compound & space group & case & theory & result & experiment \\
\hline
CuFeTa$_{2}$ & P4/mmm & - & PBEsol+DMFT & electronic specific-heat coefficient γ 19.836 mJ/(mol K²) & - \\
LaRh$_{2}$Zn$_{9}$ & I4$_{1}$/amd & - & DFT-r2SCAN & energy above the convex hull 10 meV/atom; cohesive energy per atom 2.74 eV atom⁻¹; density of states at the Fermi level 0.42 per eV per atom; bare linear specific-heat coefficient γ$_{b}$ 12.0 mJ/(mol K²); ρ 8.17 g/cm^3 & - \\
BFeMn & P4/mbm & 1 + 1 superlattice & PBEsol+DMFT & electronic specific-heat coefficient γ 18.891 mJ/(mol K²) & - \\
Hf1 Ir1 O6 Pt1 & Pmn2$_{1}$ & - & PET-OMat, harmonic, on a structure that the potential relaxed and DFT didn't & first phononic band gap edge ratio from a machine-learned interatomic potential (upper/lower, 1 when there is no gap) 1; zero-point energy from a machine-learned potential 70.3 meV/atom; MLIP vibrational entropy S$_{vib}$ at 298 K 167.4 J/(mol K) & - \\
GeIrTi & P$\bar{6}$m2 & - & DFT-r2SCAN & energy above the convex hull 26 meV/atom; cohesive energy per atom 5.98 eV atom⁻¹; density of states at the Fermi level 0.45 per eV per atom; bare linear specific-heat coefficient γ$_{b}$ 3.15 mJ/(mol K²); ρ 11.51 g/cm^3; DFT+SOC formation energy -0.745 eV atom⁻¹ & - \\
CaAgAs & Pnma & - & DFT-r2SCAN & phonon contribution to the entropy (T = 50 K) 15.9 J/(mol K); phonon contribution to the entropy (T = 100 K) 45.3 J/(mol K); phonon contribution to the entropy (T = 200 K) 89.1 J/(mol K); phonon contribution to the entropy (T = 298 K) 117.3 J/(mol K); phonon contribution to the entropy (T = 600 K) 168.6 J/(mol K); phonon contribution to the entropy (T = 1000 K) 206.4 J/(mol K) & - \\
CsGdMo$_{2}$O$_{8}$ & P2/c & - & DFT-r2SCAN & phonon contribution to the entropy (T = 50 K) 42 J/(mol K); phonon contribution to the entropy (T = 100 K) 107 J/(mol K); phonon contribution to the entropy (T = 200 K) 216 J/(mol K); phonon contribution to the entropy (T = 298 K) 300 J/(mol K); phonon contribution to the entropy (T = 600 K) 478 J/(mol K); phonon contribution to the entropy (T = 1000 K) 623 J/(mol K) & - \\
Y3CoBi & P21/m & - & r2SCAN+rVV10 & energy above the convex hull 37 meV/atom; cohesive energy per atom 4.61 eV atom⁻¹; density of states at the Fermi level 0.72 per eV per atom; bare linear specific-heat coefficient γ$_{b}$ 8.45 mJ/(mol K²); ρ 6.86 g/cm^3; DFT+SOC formation energy -0.486 eV atom⁻¹ & - \\
TaNb4Cu4Si4 & I4/m & - & DFT-r2SCAN & energy above the convex hull 0.0 meV/atom; cohesive energy per atom 5.77 eV atom⁻¹; density of states at the Fermi level 0.27 per eV per atom; bare linear specific-heat coefficient γ$_{b}$ 8.3 mJ/(mol K²); ρ 8.23 g/cm^3; DFT+SOC formation energy -0.547 eV atom⁻¹ & - \\
AlCrGa$_{2}$Se$_{6}$ & C2/c & - & DFT-r2SCAN & constant-volume heat capacity (Cv, 50 K) 75 J/(mol K); constant-volume heat capacity (Cv, 100 K) 154 J/(mol K); constant-volume heat capacity (Cv, 200 K) 216 J/(mol K); constant-volume heat capacity (Cv, 298 K) 233 J/(mol K); constant-volume heat capacity (Cv, 600 K) 245 J/(mol K); constant-volume heat capacity (Cv, 1000 K) 248 J/(mol K) & - \\
hexagonal lanthanum tribromide (LaBr3) & - & - & r2SCAN+rVV10 & constant-volume heat capacity (Cv, 50 K) 48.4 J/(mol K); constant-volume heat capacity (Cv, 100 K) 80.8 J/(mol K); constant-volume heat capacity (Cv, 200 K) 94.4 J/(mol K); constant-volume heat capacity (Cv, 298 K) 97.2 J/(mol K); constant-volume heat capacity (Cv, 600 K) 99.2 J/(mol K); constant-volume heat capacity (Cv, 1000 K) 99.6 J/(mol K) & heat capacity 99.56 J/(mol K) (298 K) \\
N$_{4}$SiTi$_{3}$ & Pm$\bar{3}$m & - & DFT-r2SCAN & energy above the convex hull 467 meV/atom; cohesive energy per atom 6.00 eV atom⁻¹; density of states at the Fermi level 0.44 per eV per atom; bare linear specific-heat coefficient γ$_{b}$ 8.40 mJ/(mol K²); ρ 5.00 g/cm^3 & - \\
GaSn$_{2}$Y$_{3}$ & Pnma & - & DFT-r2SCAN & energy above the convex hull 90 meV/atom; cohesive energy per atom 4.39 eV atom⁻¹; density of states at the Fermi level 0.56 per eV per atom; bare linear specific-heat coefficient γ$_{b}$ 7.98 mJ/(mol K²); ρ 5.99 g/cm^3; DFT+SOC formation energy -0.773 eV atom⁻¹ & - \\
LaYZn2Ge2 & P63/mmc & - & DFT-r2SCAN & energy above the convex hull 0.0 meV/atom; cohesive energy per atom 3.93 eV atom⁻¹; density of states at the Fermi level 0.17 per eV per atom; bare linear specific-heat coefficient γ$_{b}$ 2.46 mJ/(mol K²); ρ 6.46 g/cm^3 & - \\
CNb$_{2}$Se$_{2}$ & P$\bar{3}$m1 & - & PBEsol+DMFT & electronic specific-heat coefficient γ 2.665 mJ/(mol K²) & - \\
MnIr2Se4 & Fd-3m & - & r2SCAN, quasi-harmonic to first order, at constant pressure, with the electrons' part, if any & C$_{p}$(300 K) from r2SCAN 164.5 J/(mol K) & - \\
Eu$_{2}$F$_{8}$V & P$\bar{1}$ & - & r2SCAN+U & energy above the convex hull 0.0 meV/atom; density of states at the Fermi level 0.94 per eV per atom; bare linear specific-heat coefficient γ$_{b}$ 24.4 mJ/(mol K²); ρ 5.33 g/cm^3 & - \\
CaFeSb$_{2}$ & P4/nmm & at 2 GPa & PBEsol+DMFT & electronic specific-heat coefficient γ 11.072 mJ/(mol K²) & - \\
Ni$_{5}$Pu & P6/mmm & - & DFT-r2SCAN & energy above the convex hull 0.0 meV/atom; cohesive energy per atom 4.64 eV atom⁻¹; density of states at the Fermi level 0.92 per eV per atom; bare linear specific-heat coefficient γ$_{b}$ 12.96 mJ/(mol K²); ρ 11.16 g/cm^3; DFT+SOC formation energy -0.234 eV atom⁻¹ & density 10.8 g/cm³ (CaZn5 type, X-ray) \\
As$_{4}$Ni$_{2}$Pt$_{2}$Zr$_{3}$ & Pm & - & DFT-r2SCAN & energy above the convex hull 78 meV/atom; cohesive energy per atom 5.38 eV atom⁻¹; density of states at the Fermi level 0.26 per eV per atom; bare linear specific-heat coefficient γ$_{b}$ 6.6 mJ/(mol K²); ρ 9.48 g/cm^3; DFT+SOC formation energy -0.890 eV atom⁻¹ & - \\
Ga$_{2}$MgZr & P4/mmm & - & DFT-PBEsol & S at 298.15 K 126.88 J/(mol K) & - \\
AlMnNbRu & F$\bar{4}$3m & - & PBEsol+DMFT & electronic specific-heat coefficient γ 23.360 mJ/(mol K²) & - \\
Be31FeO32 & Fmm2 & - & a learned potential, harmonic, on a structure that the potential relaxed and DFT didn't & first phononic band gap edge ratio from a machine-learned interatomic potential (upper/lower, 1 when there is no gap) 1; zero-point energy from a machine-learned potential 115.1 meV/atom; MLIP vibrational entropy S$_{vib}$ at 298 K 486 J/(mol K) & - \\
Ca3Pd8Sb & R3m & - & DFT-r2SCAN & energy above the convex hull 92 meV/atom; cohesive energy per atom 4.05 eV atom⁻¹; density of states at the Fermi level 0.60 per eV per atom; bare linear specific-heat coefficient γ$_{b}$ 17.0 mJ/(mol K²); ρ 8.05 g/cm^3; DFT+SOC formation energy -0.584 eV atom⁻¹ & - \\